Calculated properties

| Compound | Symmetry | System | Method | Result | observed |
|---|---|---|---|---|---|
| Rb6Au2I3Cl | C2/m, #12 | - | r2SCAN+rVV10 | convex hull distance ΔE_hull 49 meV atom⁻¹; cohesive energy 2.80 eV per atom; crystal density 4.22 g/cm³; SOC-corrected formation energy -1.243 eV per atom | - |
| 8H-silicon carbide | - | -2.4% equibiaxial strain in (11-20), other strain components zero | HSE06 | calculated band-gap energy 2.45 eV | unstrained SiC (8H, P63mc): band gap 2.86 eV (indirect, exciton gap) |
| Sr6Pd5O15 | C2, #5 | N dopant on an O site (NO), Wyckoff position 2b at (0, 0.32, 0.5) | r2SCAN with HSE06 band edges | ZPL (h⁺ capture at q = -1) 1.30 eV; relaxation energy E_rel (hole capture, initial charge -1) 0.43 eV; free-to-bound emission peak (radiative hole capture, initial q = -1) 0.87 eV | - |
| Li4Bi3 | P4/mmm, #123 | - | vdW-DF3-opt2 | total magnetic moment per atom 0.00 μ_B/atom | - |
| beta-Ga2O3 | C2/m | S on O's site next to S on O's site | PBE0 | (0/2+) level relative to the valence band maximum 2.50 eV | - |
| Ca2PtRuO6 | C2/m, #12 | - | HSE06 | calculated band-gap energy 1.29 eV | - |
| strontium peroxide | C2/c, #15 | at T = 300 K | r2SCAN | median mean free path of heat-carrying phonons 10 nm; median speed of heat-carrying phonons 2.6 km s⁻¹; median lifetime of the phonons responsible for heat conduction 3.8 ps | - |
| Ca4AsPO | I4mm, #107 | - | r2SCAN | convex hull distance ΔE_hull 1 meV atom⁻¹; cohesive energy 4.42 eV per atom; crystal density 3.02 g/cm³ | - |